Simulation summary

Q: What does CHGNet 0.3.0 (machine-learned potential) give for As1 Ca1 Mg2 Sb1 (No. 156)?
A: The cell volume is 131.9 Å³ and the number of formula units Z is 1.

Q: What does r²SCAN give for Cd2 O3 Zn1 (No. 160)?
A: The unit-cell volume (hexagonal axes, Z = 3) is 233.5 Å³.

Q: What does GGA-PBEsol give for Hf1 Nb3 Sn2 (No. 38) (remark: doubtful: it relaxed to a cell whose proportions differ from the given one's by over 8%)?
A: The unit cell volume (Z = 2) is 230.9 Å³.

Task: estimate the r²SCANh result for AlRe3O12 (R3).
Answer: cell volume (hexagonal axes) 827.5 Å³ and number of formula units Z 3

Q: What does r²SCAN give for Ga2 In1 N4 Y1 (No. 82)?
A: The cell volume is 222.5 Å³ and the number of formula units Z is 2.

Task: estimate the HSE result for Li1 Na1 O4 Te1 (No. 82).
Answer: conventional cell volume 231.6 Å³, number of formula units Z 2 and volume per atom 16.54 Å³

Q: What does r²SCAN give for H-phase Ti2CS?
A: The cell volume (Z = 2) is 99.68 Å³ and the volume per atom is 12.46 Å³.

Task: estimate the r²SCANh result for Cs1 N2 Nb1 (No. 122).
Answer: conventional cell volume (16 atoms) 336.6 Å³

Q: What does r²SCAN give for AgPbSeBr (P3m1)?
A: The conventional cell volume is 120.3 Å³ and the number of atoms in the cell is 4.

Q: What does GGA-PBEsol give for GeSi6C (Amm2)?
A: The cell volume V is 282.1 Å³ and the number of atoms in the cell is 16.

Task: estimate the GGA-PBEsol result for Si2 Ti1 V1 (No. 71).
Answer: unit cell volume 107.3 Å³ and number of formula units Z 2

Task: estimate the GGA-PBE result for Bi1 K1 La1 O6 Ta1 (No. 99).
Answer: volume of the conventional unit cell 165.9 Å³, number of formula units Z 1 and volume per atom 16.59 Å³

Task: estimate the PBE+D3 result for In2 Se1 Te1 (No. 160).
Answer: volume of the unit cell (hexagonal axes) 401.9 Å³, number of formula units Z 3 and volume per atom 33.49 Å³

Task: estimate the r²SCAN result for Ba2 Ni1 (No. 205).
Answer: unit cell volume 461.3 Å³ and number of formula units Z 4

Q: What does r²SCAN+rVV10 give for CsCl-type RhIn (No. 221)?
A: The unit-cell volume (Z = 1) is 32.50 Å³.

Task: estimate the r²SCAN result for Fe1 Lu1 Si1 (No. 62).
Answer: conventional cell volume (12 atoms) 186.6 Å³